DFT results

| Compound | Space group | Method | Result |
|---|---|---|---|
| orthorhombic Ti-Zn-Al compound Ti2ZnAl3 | Cmmm | r2SCAN | unit-cell volume (12 atoms) 185.6 Å³; volume per atom 15.47 Å³ |
| Na3YCl6 | R-3 | PBE | unit-cell volume (hexagonal axes, Z = 3) 829.8 Å³; volume per atom 27.66 Å³ |
| eta-AuSn4 | Ccce | PET-OMat (a learned potential that was trained on PBE), at its own relaxed structure and not DFT's | unit-cell volume 528.8 Å³; number of formula units Z 4 |
| TlAgSe2 | P-31m | revTPSS | unit-cell volume (24 atoms) 669.6 Å³ |